With r2SCAN+rVV10, we obtain for TaHS₂ (R3m) an energy above hull of 0.0 meV/atom, a cohesive energy of 5.22 eV/atom, a density of 6.74 g/cm³ and a formation energy with spin-orbit coupling of -1.007 eV/atom. With r2SCAN+U, we obtain for Sc3MoO6 (R-3) an energy above hull of 18 meV/atom and a density of 4.50 g/cm³. With r2SCAN+rVV10, we obtain for the cesium copper hafnium selenide Cs₂Cu₂HfSe₄ (C222) an energy above hull of 5 meV/atom, a cohesive energy of 4.20 eV/atom, a density of 5.87 g/cm³ and a formation energy with spin-orbit coupling of -1.161 eV/atom. Calculations on the strontium gold scandium selenide SrAuScSe₃ (Pnma) with DFT (r2SCAN) yield an energy above hull of 65 meV/atom, a cohesive energy of 4.39 eV/atom, a density of 6.50 g/cm³ and a formation energy with spin-orbit coupling of -1.578 eV/atom. Calculations on C₈H₁₂Br₂O (P-1) with r2SCAN+rVV10 yield an energy above hull of 128 meV/atom, a cohesive energy of 4.34 eV/atom and a density of 2.18 g/cm³. Calculations on Ba6CeO8 (Fm-3m) with DFT (r2SCAN) yield an energy above hull of 21 meV/atom, a cohesive energy of 5.56 eV/atom and a density of 5.58 g/cm³. Calculations on the strontium titanium oxide SrTi₄O₈ (P-1) with r2SCAN+U yield an energy above hull of 78 meV/atom and a density of 3.63 g/cm³. Calculations on ordered CsHg₀.₅Zn₀.₅F₃ (Fm-3m) with DFT (r2SCAN) yield an energy above hull of 0.0 meV/atom, a cohesive energy of 3.36 eV/atom, a density of 6.36 g/cm³ and a formation energy with spin-orbit coupling of -2.494 eV/atom.